Calculated properties

| formula | theory | remark | total dielectric constant (electronic + ionic) |
|---|---|---|---|
| melt-quenched amorphous Al$_2$O$_3$–HfO$_2$–TiO$_2$–La$_2$O$_3$ (45.5 mol% Al$_2$O$_3$, 27.3 mol% HfO$_2$, 21.2 mol% TiO$_2$, 6.1 mol% La$_2$O$_3$) | DFT (r2SCAN) | a learned potential made the glass | 14.248 |
| amorphous As8Se65Te27 | DFT (r2SCAN) | a learned potential made the glass | 15.183 |
| melt-quenched amorphous Zr$_{0.51}$Si$_{0.36}$Y$_{0.13}$O$_{0.85}$N$_{0.72}$ | DFT (r2SCAN) | a learned potential made the glass | 20.910 |
| amorphous Y76Al16Si8 oxide | DFT (r2SCAN) | a learned potential made the glass | 15.322 |
| melt-quenched amorphous SiO$_2$–B$_2$O$_3$ (88.9 mol% SiO$_2$, 11.1 mol% B$_2$O$_3$) | DFT (r2SCAN) | a learned potential made the glass | 3.715 |
| amorphous Al73Nb27 oxide | DFT (r2SCAN) | a learned potential made the glass | 12.274 |
| melt-quenched amorphous SiO$_2$–BaO–TiO$_2$ (50 mol% SiO$_2$, 33 mol% BaO, 17 mol% TiO$_2$) | DFT (r2SCAN) | a learned potential made the glass | 10.178 |
| melt-quenched amorphous HfO$_2$–Y$_2$O$_3$–ZrO$_2$ (59.2 mol% HfO$_2$, 18.3 mol% Y$_2$O$_3$, 22.5 mol% ZrO$_2$) | DFT (r2SCAN) | a learned potential made the glass | 21.417 |